Formula, Space group, System, Method, Remark, Lattice thermal conductivity in the c direction at 300 K [W/(m K)]
GaBAs₂, P-4m2, at 3 GPa, r2SCAN, doubtful: two programs disagree under PBEsol, 55.41
Zn₃Cd₂S₃Te₂, R3m, -, PBEsol, doubtful: two programs disagree under PBEsol, 1.605
ZnHgMg₂Te₄, P3m1, -, r2SCAN, doubtful, 1.350
ordered In₀.₂Al₀.₈P, R3m, -, PBEsol, doubtful, 12.66